1. PdMnAg2F6 (#14): r²SCAN+U net magnetic moment 3.0 μB/formula unit
2. Fe4MnTi (#187): PBE (remark: doubtful; another spin order may be lower) total magnetic moment 9.31 μB per formula unit